Within LAK, LaTaO4 (lanthanum orthotantalate) in P4/nbm is found to have a calculated band gap of 5.04 eV.
Rb3NiO2 in P4_12_12 was studied in HSE06, where its calculated band gap equals 2.36 eV.
Sc2AlSb in Cmcm was studied in r2SCAN+SOC, where its calculated band gap equals 0.00 eV.
Within HSE06, NaCeCu2Cl8 in P-1 is found to have a calculated band gap of 0.81 eV.
C19H17N in P2_1 was studied in r2SCAN+rVV10, where its calculated band gap equals 2.92 eV.
Within r2SCAN+rVV10, LaGaSn in Cmcm is found to have a calculated band gap of 0.00 eV.